Calculations on Al4NP2As (Pmm2, no. 25) with PBEsol yield a volume of the unit cell (8 atoms) of 143.0 Å³ and a volume per atom of 17.87 Å³.
Calculations on AgCd2AlS4 (I-42m) with r2SCAN+rVV10 yield a volume of the unit cell of 366.7 Å³ and a number of formula units Z of 2.
Calculations on Cs3EuCl6 (P21/c) with PBE yield a volume of the unit cell (20 atoms) of 816.8 Å³.
Calculations on HgAuAlO4 (R3m) with PBEsol yield a volume of the unit cell (hexagonal axes, 21 atoms) of 263.8 Å³.